Computed values

| Compound | Space group | Method | Remark | Result |
|---|---|---|---|---|
| DyZn5 | P6/mmm | r2SCAN | - | unit cell volume (6 atoms) 98.70 Å³; volume per atom 16.45 Å³ |
| Ag2PbF8 | C2/m | r2SCAN+rVV10 | - | cell volume V 309.8 Å³; number of atoms in the cell 22; volume per atom 14.08 Å³ |
| GaCl2 | Pnna | HSE06+D3 | - | unit-cell volume 652.1 Å³; number of atoms in the cell 24 |
| Ga3Sb2P5 | R3m | LDA | - | unit cell volume (hexagonal axes) 632.9 Å³; number of formula units Z 3 |
| MgGeAs2 | I-42d | r2SCAN | - | unit cell volume 394.4 Å³; number of atoms in the cell 16 |
| MgSeO | R3 | MACE-MPA-0 (machine-learned potential) | - | unit-cell volume (hexagonal axes) 550.4 Å³; number of formula units Z 12 |
| In2Ga6Se7S | P3m1 | r2SCAN+D3(BJ) | - | unit cell volume 406.1 Å³; number of formula units Z 1; volume per atom 25.38 Å³ |
| V3Ge | P4/mmm | AM05 | - | cell volume V 52.00 Å³; number of atoms in the cell 4; volume per atom 13.00 Å³ |
| Pb3Sn2HgS6 | C2/m | vdW-DF2 | - | volume of the conventional unit cell (24 atoms) 683.2 Å³ |
| Ir2AgCuAl6 | P3m1 | MACE-MPA-0 (machine-learned potential) | - | cell volume (10 atoms) 160.3 Å³ |
| PbSn2S3 | P-3m1 | LDA | - | cell volume V 141.4 Å³; number of formula units Z 1 |
| NH4AgCl3 | P-4m2 | r2SCAN | - | unit cell volume 130.4 Å³; number of formula units Z 1 |
| TaNbMn | Imma | HSE06 | doubtful: it relaxed to a cell whose proportions differ from the given one's by over 8% | cell volume V 203.0 Å³; number of atoms in the cell 12 |
| fcc Pt | - | PW91 | - | unit cell volume (4 atoms) 62.71 Å³ |
| NbTe2 | R-3c | r2SCAN+D4 | - | cell volume V (hexagonal axes) 6770 Å³; number of atoms in the cell 234 |
| Nb2CuC | R-3m | PBEsol | - | volume of the conventional unit cell (hexagonal axes) 163.3 Å³; number of atoms in the cell 12 |
| Cu2SiSeS2 | Cmc21 | HSE06+D3 | - | cell volume (Z = 4) 433.4 Å³ |
| Sc3AsTe2 | R-3m | r2SCAN+rVV10 | - | unit cell volume (hexagonal axes, 18 atoms) 422.3 Å³ |
| Sn6CuAg5 | R-3 | HSEsol | - | cell volume (hexagonal axes) 782.7 Å³; number of atoms in the cell 36 |
| V3CP | Cmcm | PET-OMat-S (machine-learned potential) | - | cell volume 227.3 Å³; number of formula units Z 4; volume per atom 11.36 Å³ |
| SrAl5 | F-43m | LDA | - | volume of the unit cell (Z = 4) 480.1 Å³ |
| WN | I4/mmm | PBE | - | volume of the unit cell 98.36 Å³; number of atoms in the cell 8; volume per atom 12.30 Å³ |
| zinc-blende CdS | F-43m | PBEsol | - | cell volume (8 atoms) 198.6 Å³ |
| ZrW2S4Se2 | P-3m1 | GFN1-xTB (tight binding) | - | unit-cell volume 168.7 Å³; number of formula units Z 1 |
| Nb3Ni5Sb5 | C2 | SevenNet-l3i5 (machine-learned potential) | - | unit cell volume (Z = 2) 522.8 Å³; volume per atom 20.11 Å³ |
| B1 InSe | - | PET-MAD-S 1.6 (machine-learned potential) | - | cell volume V 201.9 Å³; number of atoms in the cell 8 |
| Cu2MnFeS4 | I-42m | r2SCAN | - | cell volume V 295.5 Å³; number of formula units Z 2 |
| K2Cd2OSe2 | C2/m | SevenNet-0 (machine-learned potential) | - | unit cell volume (Z = 2) 375.1 Å³ |
| Zr3GeO8 | I-42m | r2SCAN | - | volume of the unit cell 264.2 Å³; number of atoms in the cell 24; volume per atom 11.01 Å³ |
| cooperite (PtS) | - | r2SCAN | - | cell volume V 74.71 Å³; number of atoms in the cell 4; volume per atom 18.68 Å³ |
| BaGaAs | P3m1 | LDA | - | cell volume V 80.54 Å³; number of atoms in the cell 3 |
| K2Mn2O3 | P21/c | r2SCAN | - | volume of the conventional unit cell (Z = 2) 218.0 Å³; volume per atom 15.57 Å³ |